DFT results

Crystal	Space group	Functional	Result
Os2W2Ta5	C2/m	GGA-PBE	unit cell volume 302.0 Å³; number of atoms in the cell 18; volume per atom 16.78 Å³
alpha-sodium trioxovanadate(V)	-	GGA-PBE	unit cell volume (Z = 8) 594.0 Å³; volume per atom 14.85 Å³
ε-iron monosilicide	P213	r²SCAN	unit cell volume 85.47 Å³; number of atoms in the cell 8
tantalum monocarbide (TaC)	P63/mmc	r²SCAN	unit cell volume 46.84 Å³; number of atoms in the cell 4